With HSE06+SOC, we obtain for holes in Ag2In2Se3S (C2) a S at carrier concentration 1e+18 cm⁻³ and T = 300 K of 438 uV/K, a S at carrier concentration 1e+19 cm⁻³ and T = 300 K of 253 uV/K, a S at carrier concentration 1e+20 cm⁻³ and T = 300 K of 124 uV/K and a S at carrier concentration 1e+21 cm⁻³ and T = 300 K of 54 uV/K. Calculations on valence-band holes in orthorhombic Ca₂GaAlO₅ (Ima2, #46) with HSE06+SOC yield a S at carrier concentration 1e+18 cm⁻³ and T = 300 K of 588 uV/K, a S at carrier concentration 1e+19 cm⁻³ and T = 300 K of 389 uV/K, a S at carrier concentration 1e+20 cm⁻³ and T = 300 K of 192 uV/K and a S at carrier concentration 1e+21 cm⁻³ and T = 300 K of 38 uV/K. Calculations on mobile electrons in tetragonal In₂GaAs₃ (I4̄m2, #119) with r2SCAN+SOC (remark: The undoped crystal's own electrons and holes change the coefficient by 10 μV/K or more up to 10¹⁸ per cm³ at 600 K and up to 10¹⁸ at 900 K, and the second set's often at heavier doping and lower temperature too. Those values hang on the gap, and on giving electrons and holes the same relaxation time. r2SCAN usually makes a gap too narrow. HSE06 gives these bands a gap of 0.49 eV) yield a S at carrier concentration 1e+18 cm⁻³ and T = 300 K of -81 uV/K and a S at carrier concentration 1e+19 cm⁻³ and T = 300 K of -32 uV/K. Calculations on mobile electrons in monoclinic HfZrS₆ (Pm, #6) with HSE06+SOC yield a S at carrier concentration 1e+18 cm⁻³ and T = 300 K of -532 uV/K, a S at carrier concentration 1e+19 cm⁻³ and T = 300 K of -334 uV/K, a S at carrier concentration 1e+20 cm⁻³ and T = 300 K of -142 uV/K and a S at carrier concentration 1e+21 cm⁻³ and T = 300 K of -24 uV/K. Calculations on valence-band holes in tetragonal LaYO₂Te (I4mm, #107) with r2SCAN+SOC yield a S at carrier concentration 1e+18 cm⁻³ and T = 300 K of 638 uV/K, a S at carrier concentration 1e+19 cm⁻³ and T = 300 K of 442 uV/K, a S at carrier concentration 1e+20 cm⁻³ and T = 300 K of 257 uV/K and a S at carrier concentration 1e+21 cm⁻³ and T = 300 K of 93 uV/K. With r2SCAN+SOC, we obtain for valence-band holes in orthorhombic SrO₃ (Aea2, #41) a S at carrier concentration 1e+18 cm⁻³ and T = 300 K of 593 uV/K, a S at carrier concentration 1e+19 cm⁻³ and T = 300 K of 395 uV/K, a S at carrier concentration 1e+20 cm⁻³ and T = 300 K of 206 uV/K and a S at carrier concentration 1e+21 cm⁻³ and T = 300 K of 66 uV/K. With r2SCAN+SOC, we obtain for valence-band holes in cubic Ba₄AgSb₃O₁₂ (Im3̄m, #229) (remark: The undoped crystal's own electrons and holes change the coefficient by 10 μV/K or more up to 10¹⁹ per cm³ at 600 K and up to 10²⁰ at 900 K, and the second set's often at heavier doping and lower temperature too. Those values, of which some even have their sign reversed, hang on the gap, and on giving electrons and holes the same relaxation time. r2SCAN usually makes a gap too narrow. HSE06 gives these bands a gap of 1.23 eV) a S at carrier concentration 1e+18 cm⁻³ and T = 300 K of 603 uV/K, a S at carrier concentration 1e+19 cm⁻³ and T = 300 K of 407 uV/K, a S at carrier concentration 1e+20 cm⁻³ and T = 300 K of 218 uV/K and a S at carrier concentration 1e+21 cm⁻³ and T = 300 K of 92 uV/K. Calculations on holes in Tl2O (R-3m) with r2SCAN+SOC (remark: The undoped crystal's own electrons and holes change the coefficient by 10 μV/K or more up to 10¹⁸ per cm³ at 600 K and up to 10¹⁹ at 900 K, and the second set's often at heavier doping and lower temperature too. Those values, of which some even have their sign reversed, hang on the gap, and on giving electrons and holes the same relaxation time. r2SCAN usually makes a gap too narrow. HSE06 gives these bands a gap of 0.89 eV) yield a S at carrier concentration 1e+18 cm⁻³ and T = 300 K of 642 uV/K, a S at carrier concentration 1e+19 cm⁻³ and T = 300 K of 445 uV/K, a S at carrier concentration 1e+20 cm⁻³ and T = 300 K of 253 uV/K and a S at carrier concentration 1e+21 cm⁻³ and T = 300 K of 87 uV/K. Calculations on mobile electrons in hexagonal YInO₃ (P6₃cm, #185) with HSE06+SOC yield a S at carrier concentration 1e+18 cm⁻³ and T = 300 K of -375 uV/K, a S at carrier concentration 1e+19 cm⁻³ and T = 300 K of -187 uV/K and a S at carrier concentration 1e+20 cm⁻³ and T = 300 K of -59 uV/K. Calculations on mobile electrons in orthorhombic Ag₂HgGeO₄ (Fmm2, #42) with HSE06+SOC yield a S at carrier concentration 1e+18 cm⁻³ and T = 300 K of -324 uV/K, a S at carrier concentration 1e+19 cm⁻³ and T = 300 K of -143 uV/K and a S at carrier concentration 1e+20 cm⁻³ and T = 300 K of -41 uV/K. With HSE06+SOC, we obtain for valence-band holes in tetragonal Sr₅Ge₃ (I4/mcm, #140) a S at carrier concentration 1e+18 cm⁻³ and T = 300 K of 37 uV/K, a S at carrier concentration 1e+19 cm⁻³ and T = 300 K of 41 uV/K, a S at carrier concentration 1e+20 cm⁻³ and T = 300 K of 58 uV/K and a S at carrier concentration 1e+21 cm⁻³ and T = 300 K of 16 uV/K. With r2SCAN+SOC, we obtain for valence-band holes in tetragonal ThAl₄C₄ (I4/m, #87) (remark: The undoped crystal's own electrons and holes change the coefficient by 10 μV/K or more up to 10¹⁹ per cm³ at 300 K, up to 10²⁰ at 600 K and up to 10²⁰ at 900 K, and the second set's often at heavier doping and lower temperature too. Those values, of which some even have their sign reversed, hang on the gap, and on giving electrons and holes the same relaxation time. r2SCAN usually makes a gap too narrow. HSE06 gives these bands a gap of 0.35 eV) a S at carrier concentration 1e+18 cm⁻³ and T = 300 K of -86 uV/K, a S at carrier concentration 1e+19 cm⁻³ and T = 300 K of 233 uV/K, a S at carrier concentration 1e+20 cm⁻³ and T = 300 K of 173 uV/K and a S at carrier concentration 1e+21 cm⁻³ and T = 300 K of 67 uV/K.